Calculated properties

formula & symmetry & method & spectral width of the indefinite-permittivity range [eV] & interband ε2 averaged over 800–2500 nm \\
\hline
Y6Ge2SbSe3 & C2/m & r2SCAN+rVV10 & 0.00 & 4.4 \\
hexagonal neodymium cobalt boride Nd3Co13B2 & P6/mmm & r²SCAN & 0.00 & 53 \\
La3InSn6 & Cmmm & r²SCAN & 0.00 & 44 \\
orthorhombic intermetallic Mg2Ir2Sn & Immm & r²SCAN & 0.00 & 20 \\
tetragonal intermetallic BaCuIn3 & I4mm & r²SCAN & 0.00 & 24 \\
monoclinic intermetallic BaRh2Bi2 & P2_1/m & r2SCAN+rVV10 & 0.00 & 36 \\
tetragonal scandium niobium antimonide ScNbSb & I4/mmm & r²SCAN & 0.00 & 32 \\
orthorhombic SSb3Y4 & Cmmm & r2SCAN+rVV10 & 0.00 & 3.2 \\
MgNi2In & P4/mmm & r²SCAN & 0.00 & 15 \\
YScW2C3 & Cm & r²SCAN & 0.00 & 35 \\
tetragonal lanthanum copper gallium phosphide LaCu2GaP & I4mm & r²SCAN & 0.08 & 24 \\
tetragonal calcium gold arsenide Ca4Au3As & I4/mmm & r²SCAN & 0.00 & 11 \\
tetragonal palladium platinum germanide Pd4Pt5Ge4 & I4/m & r²SCAN & 0.00 & 42 \\
TbPdAl & P-62m & r²SCAN & 0.00 & 39 \\
LaPt2Al2 & I4/mmm & r²SCAN & 0.00 & 31 \\
rhombohedral intermetallic LaPd4In3 & R-3m & r²SCAN & 0.00 & 33 \\